r²SCAN+rVV10 predicts that C₂H₅K₂NO₅S₂ (space group P2₁/c) has an electron effective mass along b of 2.3 m0, an electron m* at 3° relative to the a axis of 2.5 m0 and an electron mass 3° off the ab-plane normal of 9.4 m0.
r²SCAN+rVV10 predicts that CsBaAs₃ (cesium barium arsenide) (space group C2/m) has an electron effective mass along b of 0.31 m0, an electron mass 12° off the ab-plane normal of 2.6 m0 and an electron m* at 12° relative to the a axis of 3.6 m0.
DFT-r2SCAN gives RaAlSi5O2N7 (space group P1) a me* (22° from [11−1]) of 0.39 m0, a me* (18° from [101]) of 0.41 m0 and a me* (30° from [1−1−1]) of 0.45 m0.
DFT-r2SCAN gives Ag3BiO3 (space group I41) a me* (∥ ab) of 2.3 m0 and an electron effective mass along the c axis of 1.0 m0.
r²SCAN+rVV10 predicts that C₄H₄N₂O₃ (space group P2₁/c) has an electron m* at 2° relative to the a axis of 1.5 m0, an electron mass 2° off the ab-plane normal of 9.4 m0 and an electron effective mass along b of 17 m0.
r²SCAN+rVV10 gives ReBr₃ (rhenium bromide) (space group R-3m) a me* (∥ ab) of 29 m0 and an electron effective mass along the c axis of 21 m0.
r²SCAN+rVV10 gives Rb₂ZrSe₃ (rubidium zirconium selenide) (space group Cmcm) an electron effective mass along the c axis of 0.27 m0, an electron m* (∥ a) of 2.8 m0 and an electron effective mass along b of 7.2 m0.
r²SCAN+rVV10 gives CsTlNpSe₃ (cesium thallium neptunium selenide) (space group P2₁/m) an electron effective mass along b of 5.6 m0.
DFT-r2SCAN predicts that Cl₄Hg₂K₂O₃S (space group P2₁/m) has an electron effective mass in a direction tilted 6 degrees from the c axis of 0.79 m0, an electron effective mass along b of 1.0 m0 and a conduction-band effective mass 6° off the bc-plane normal of 2.1 m0.
r²SCAN+rVV10 gives GeNa₂Se₄U (space group P2/m) an electron effective mass along b of 3.0 m0 and an electron effective mass along the c axis of 5.5 m0.
DFT-r2SCAN predicts that C₃K₂N₄O₅ (space group P2₁/c) has a conduction-band effective mass 20° off the bc-plane normal of 2.5 m0, an electron effective mass in a direction tilted 20 degrees from the c axis of 18 m0 and an electron effective mass along b of 47 m0.
r²SCAN+rVV10 predicts that La₂AuInSe₅ (lanthanum gold indium selenide) (space group Cmc2₁) has an electron m* (∥ a) of 0.24 m0, an electron effective mass along b of 0.34 m0 and an electron effective mass along the c axis of 0.40 m0.
r²SCAN+U gives MnCr3(PO4)6 (space group P1) a me* (12° from [1−1−1]) of 3.1 m0, a me* (8° from [01−1]) of 8.0 m0 and a me* (11° from [111]) of 8.7 m0.
DFT-r2SCAN gives Mg₂Al₃MoS₈ (magnesium aluminum molybdenum sulfide) (space group R-3m) a me* (∥ ab) of 0.74 m0 and an electron effective mass along the c axis of 27 m0.
DFT-r2SCAN predicts that magnesite (CMgO₃) (space group R-3c) has a me* (∥ ab) of 1.3 m0 and an electron effective mass along the c axis of 1.4 m0.
r²SCAN+rVV10 gives Pd2GeO6 (space group C2/m) a me* (30° from [101]) of 0.69 m0, an electron effective mass along b of 1.3 m0 and a me* (11° from [10−1]) of 1.6 m0.